Calculated properties

Mg₂RuGe₂ [C2/m] was studied in r2SCAN, where its Ru 4d PDOS at EF (states/eV/Ru atom) equals 0.90, its Ge 4s PDOS at EF (states/eV/Ge atom) equals 0.036 and its Ge 4p PDOS at EF (states/eV/Ge atom) equals 0.38.

Within r2SCAN, Ca6Ag3Zn [P21/m] is found to have a Ca 3d PDOS at EF (states/eV/Ca atom) of 0.58, an Ag 4d PDOS at EF (states/eV/Ag atom) of 0.023 and a Zn 3d PDOS at EF (states/eV/Zn atom) of 0.006.

Within r2SCAN, SrRuGe₃ [I4mm] is found to have a Sr 4d PDOS at EF (states/eV/Sr atom) of 0.40, a Ru 4d PDOS at EF (states/eV/Ru atom) of 0.90, a Ge 4s PDOS at EF (states/eV/Ge atom) of 0.056 and a Ge 4p PDOS at EF (states/eV/Ge atom) of 0.36.

PrCdGa [P6̄2m] was studied in r2SCAN, where its Pr 5d PDOS at EF (states/eV/Pr atom) equals 0.25, its Cd 4d PDOS at EF (states/eV/Cd atom) equals 0.003, its Ga 4s PDOS at EF (states/eV/Ga atom) equals 0.002 and its Ga 4p PDOS at EF (states/eV/Ga atom) equals 0.10.

BaFeF₆ [R3̄m] was studied in r2SCAN+U, where its Ba 5d PDOS at EF (states/eV/Ba atom) equals 0.036, its Fe 3d PDOS at EF (states/eV/Fe atom) equals 1.27 and its F 2p PDOS at EF (states/eV/F atom) equals 0.46.

LaScGa₂Al₂ [P3̄m1] was studied in r2SCAN, where its La 5d PDOS at EF (states/eV/La atom) equals 0.75, its La 4f PDOS at EF (states/eV/La atom) equals 0.13, its Sc 3d PDOS at EF (states/eV/Sc atom) equals 1.00, its Ga 4s PDOS at EF (states/eV/Ga atom) equals 0.039, its Ga 4p PDOS at EF (states/eV/Ga atom) equals 0.24 and its Al 3p PDOS at EF (states/eV/Al atom) equals 0.28.

Within r2SCAN, Ba₂Pd₄Zn₃In [P4̄m2] is found to have a Ba 5d PDOS at EF (states/eV/Ba atom) of 0.58, a Pd 4d PDOS at EF (states/eV/Pd atom) of 0.21, a Zn 3d PDOS at EF (states/eV/Zn atom) of 0.006, an In 5s PDOS at EF (states/eV/In atom) of 0.072 and an In 5p PDOS at EF (states/eV/In atom) of 0.86.

Within r2SCAN, Ca₃Au₄Sb₂ [C2/m] is found to have a Ca 3d PDOS at EF (states/eV/Ca atom) of 0.17, an Au 5d PDOS at EF (states/eV/Au atom) of 0.075, a Sb 5s PDOS at EF (states/eV/Sb atom) of 0.013 and a Sb 5p PDOS at EF (states/eV/Sb atom) of 0.36.

CaRh₆Si₃As [P6̄m2] was studied in r2SCAN, where its Ca 3d PDOS at EF (states/eV/Ca atom) equals 0.20, its Rh 4d PDOS at EF (states/eV/Rh atom) equals 0.39, its Si 3p PDOS at EF (states/eV/Si atom) equals 0.17, its As 4s PDOS at EF (states/eV/As atom) equals 0.088 and its As 4p PDOS at EF (states/eV/As atom) equals 0.15.

Pu₇SeBr₁₂ [R3̄] was studied in r2SCAN+U, where its Pu 6d PDOS at EF (states/eV/Pu atom) equals 0.11, its Pu 5f PDOS at EF (states/eV/Pu atom) equals 0.52, its Se 4p PDOS at EF (states/eV/Se atom) equals 0.024 and its Br 4p PDOS at EF (states/eV/Br atom) equals 0.016.

Within r2SCAN, Pd₁₄GaTe [Amm2] is found to have a Pd 4d PDOS at EF (states/eV/Pd atom) of 1.03, a Ga 4s PDOS at EF (states/eV/Ga atom) of 0.079, a Ga 4p PDOS at EF (states/eV/Ga atom) of 0.19, a Te 5s PDOS at EF (states/eV/Te atom) of 0.084 and a Te 5p PDOS at EF (states/eV/Te atom) of 0.52.

PdIr₅S₈ [F4̄3m] was studied in r2SCAN, where its Pd 4d PDOS at EF (states/eV/Pd atom) equals 0.53, its Ir 5d PDOS at EF (states/eV/Ir atom) equals 0.61 and its S 3p PDOS at EF (states/eV/S atom) equals 0.30.

Within r2SCAN+rVV10, Ac2RhCl [R-3m] is found to have an Ac 6d PDOS at EF (states/eV/Ac atom) of 0.26, an Ac 5f PDOS at EF (states/eV/Ac atom) of 0.035, a Rh 4d PDOS at EF (states/eV/Rh atom) of 0.036 and a Cl 3p PDOS at EF (states/eV/Cl atom) of 0.010.

NaAuGe [Imm2] was studied in r2SCAN, where its Au 5d PDOS at EF (states/eV/Au atom) equals 0.094, its Ge 4s PDOS at EF (states/eV/Ge atom) equals 0.051 and its Ge 4p PDOS at EF (states/eV/Ge atom) equals 0.52.

La3Ni2Cu3 [Cmcm] was studied in r2SCAN, where its La 5d PDOS at EF (states/eV/La atom) equals 0.96, its La 4f PDOS at EF (states/eV/La atom) equals 0.084, its Ni 3d PDOS at EF (states/eV/Ni atom) equals 0.36 and its Cu 3d PDOS at EF (states/eV/Cu atom) equals 0.084.

Pd5Te2 [C2/c] was studied in r2SCAN, where its Pd 4d PDOS at EF (states/eV/Pd atom) equals 0.27, its Te 5s PDOS at EF (states/eV/Te atom) equals 0.051 and its Te 5p PDOS at EF (states/eV/Te atom) equals 0.39.

ScZrNi₁₀ [Pmmm] was studied in r2SCAN, where its Sc 3d PDOS at EF (states/eV/Sc atom) equals 0.30, its Zr 4d PDOS at EF (states/eV/Zr atom) equals 0.50 and its Ni 3d PDOS at EF (states/eV/Ni atom) equals 0.66.

Within r2SCAN+rVV10, MnGeAsO [P4/nmm] is found to have a Mn 3d PDOS at EF (states/eV/Mn atom) of 0.76, a Ge 4s PDOS at EF (states/eV/Ge atom) of 0.12, a Ge 4p PDOS at EF (states/eV/Ge atom) of 0.044, an As 4s PDOS at EF (states/eV/As atom) of 0.010, an As 4p PDOS at EF (states/eV/As atom) of 0.37 and an O 2p PDOS at EF (states/eV/O atom) of 0.11.

LaPd₆Ga₄ [P6̄m2] was studied in r2SCAN, where its La 5d PDOS at EF (states/eV/La atom) equals 0.82, its La 4f PDOS at EF (states/eV/La atom) equals 0.082, its Pd 4d PDOS at EF (states/eV/Pd atom) equals 0.26, its Ga 4s PDOS at EF (states/eV/Ga atom) equals 0.071 and its Ga 4p PDOS at EF (states/eV/Ga atom) equals 0.45.

Ca₂RhGa₇ [P4̄m2] was studied in r2SCAN, where its Ca 3d PDOS at EF (states/eV/Ca atom) equals 0.27, its Rh 4d PDOS at EF (states/eV/Rh atom) equals 0.77, its Ga 4s PDOS at EF (states/eV/Ga atom) equals 0.047 and its Ga 4p PDOS at EF (states/eV/Ga atom) equals 0.26.

Within r2SCAN, Y₅CSe₄ [I4/m] is found to have an Y 4d PDOS at EF (states/eV/Y atom) of 0.75, a C 2p PDOS at EF (states/eV/C atom) of 0.071 and a Se 4p PDOS at EF (states/eV/Se atom) of 0.068.

SrZn₁₁Ga [C2/m] was studied in r2SCAN, where its Sr 4d PDOS at EF (states/eV/Sr atom) equals 0.51, its Zn 3d PDOS at EF (states/eV/Zn atom) equals 0.006, its Ga 4s PDOS at EF (states/eV/Ga atom) equals 0.037 and its Ga 4p PDOS at EF (states/eV/Ga atom) equals 0.25.

Within r2SCAN, Y₂Zr [C2/m] is found to have an Y 4d PDOS at EF (states/eV/Y atom) of 0.69 and a Zr 4d PDOS at EF (states/eV/Zr atom) of 0.87.

FeRu₂Al₃ [P4/mmm] was studied in r2SCAN, where its Fe 3d PDOS at EF (states/eV/Fe atom) equals 0.46, its Ru 4d PDOS at EF (states/eV/Ru atom) equals 0.43 and its Al 3p PDOS at EF (states/eV/Al atom) equals 0.14.

Within r2SCAN+rVV10, ikunolite (Bi4S3) [R-3m] is found to have a Bi 6s PDOS at EF (states/eV/Bi atom) of 0.005, a Bi 6p PDOS at EF (states/eV/Bi atom) of 0.17 and a S 3p PDOS at EF (states/eV/S atom) of 0.028.

Ba₉In₄H [I4/m] was studied in r2SCAN, where its Ba 5d PDOS at EF (states/eV/Ba atom) equals 0.85, its In 5s PDOS at EF (states/eV/In atom) equals 0.027, its In 5p PDOS at EF (states/eV/In atom) equals 1.86 and its H 1s PDOS at EF (states/eV/H atom) equals 0.015.

Within r2SCAN, La₂IrPt [P3̄m1] is found to have a La 5d PDOS at EF (states/eV/La atom) of 0.70, a La 4f PDOS at EF (states/eV/La atom) of 0.066, an Ir 5d PDOS at EF (states/eV/Ir atom) of 0.16 and a Pt 5d PDOS at EF (states/eV/Pt atom) of 0.10.

Within r2SCAN, Au₄SnSb₂ [C2/c] is found to have an Au 5d PDOS at EF (states/eV/Au atom) of 0.088, a Sn 5s PDOS at EF (states/eV/Sn atom) of 0.088, a Sn 5p PDOS at EF (states/eV/Sn atom) of 0.35, a Sb 5s PDOS at EF (states/eV/Sb atom) of 0.051 and a Sb 5p PDOS at EF (states/eV/Sb atom) of 0.44.

TiCoCuZn [F4̄3m] was studied in r2SCAN, where its Ti 3d PDOS at EF (states/eV/Ti atom) equals 1.06, its Co 3d PDOS at EF (states/eV/Co atom) equals 0.29, its Cu 3d PDOS at EF (states/eV/Cu atom) equals 0.16 and its Zn 3d PDOS at EF (states/eV/Zn atom) equals 0.015.

Ti₆SiBi₂ [P6̄2m] was studied in r2SCAN, where its Ti 3d PDOS at EF (states/eV/Ti atom) equals 0.88, its Si 3p PDOS at EF (states/eV/Si atom) equals 0.078, its Bi 6s PDOS at EF (states/eV/Bi atom) equals 0.003 and its Bi 6p PDOS at EF (states/eV/Bi atom) equals 0.047.

Within r2SCAN, La₈MgZn₂ [C2/m] is found to have a La 5d PDOS at EF (states/eV/La atom) of 0.99, a La 4f PDOS at EF (states/eV/La atom) of 0.11 and a Zn 3d PDOS at EF (states/eV/Zn atom) of 0.013.

Mg₅Ga₂Sn [I4/mcm] was studied in r2SCAN, where its Ga 4s PDOS at EF (states/eV/Ga atom) equals 0.070, its Ga 4p PDOS at EF (states/eV/Ga atom) equals 0.73, its Sn 5s PDOS at EF (states/eV/Sn atom) equals 0.041 and its Sn 5p PDOS at EF (states/eV/Sn atom) equals 0.42.